When AgOTf (AgCSO3F3) (R-3) is calculated with r²SCAN+rVV10, the second-order elastic constant C11 is 23.2 GPa, the second-order elastic constant C12 is 10.3 GPa, the second-order elastic constant C13 is 13.5 GPa, the second-order elastic constant C33 is 35.9 GPa, the second-order elastic constant C44 is 4.9 GPa and the second-order elastic constant C14 is 0.7 GPa.
When 1L SnO in contact with TiSe2 is calculated with r²SCAN+rVV10, the unrelaxed interfacial cleavage energy is 0.237 J/m^2, the monolayer–substrate separation is 3.527 Å, the WF of the contact is 5.519 eV and the vacuum level with the sheet relative to that without it is -0.356 eV.
We ran r²SCAN+rVV10 on AgCuIn2Se4 (I-4) and found that its shear modulus μ is 17 GPa and its Young's modulus (Y) is 47 GPa.
We ran DFT-r2SCAN on Zn5TeSe4 (I-4m2) (T/K = 600) and found that its phonon frequency below which 50% of the heat is carried for a grain size of 100 nm is 57 cm^-1 and its phonon frequency below which 90% of the heat is carried for a grain size of 100 nm is 111 cm^-1.
When a (111)-oriented Y6Al2C surface (Fm-3m) (5.5 Å slab) is calculated with r²SCAN+SOC (remark: doubtful: it includes the strain energy of another functional's geometry), the surface energy σ is 1.08 J/m^2.
We ran r²SCAN+rVV10 on C9H12N4O (P-1) and found that its principal component of the electric field gradient at the oxygen site is -11.9 ×10²¹ V/m², its asymmetry parameter η of the O EFG tensor is 0.88, its O NQCC (absolute value) is 7.35 MHz and its highest O NQR frequency is 1.98 MHz.
When Ba2Au4Ge3Sb (P-4m2) is calculated with DFT-r2SCAN, the N(E_F) with SOC is 0.46 per eV per atom.
When PtAuSn4 (P4/mmm) is calculated with DFT-PBEsol, the intrinsic resistivity at 300 K is 20.8 μΩ-cm.
We ran DFT-PBEsol on Sc4InN5 (Immm) and found that its density is 5.276 g cm⁻³, its mean nearest-neighbor separation is 2.223 Å, its lattice parameter a is 3.198 Å, its b lattice parameter is 4.512 Å, its length of lattice vector c is 15.91 Å and its avg. NN distance at the In site (6 neighbors) is 2.299 Å.
We ran r²SCAN with HSE06 band edges on a fluorine-on-oxygen substitution in majindeite (Mg2Mo3O8) (6c site (0.49, 0.51, 0.58)) (remark: further charges may be stable) and found that its number of singly occupied orbitals in the +1 charge state is 0.00 and its number of singly occupied orbitals in the 0 charge state is 1.
We ran DFT-r2SCAN on YPd2In (P63/mmc) (at 9 GPa) and found that its wavenumber of the lowest-lying optical phonon at the Brillouin zone centre (negative if imaginary) is 66.27 cm^-1.
When barium metatantalate (BaTa2O6) (P-31m) (+1.6% (0001) biaxial strain) is calculated with DFT-r2SCAN, the perpendicular strain ε_⊥ along the (0001) normal is -1.688 %.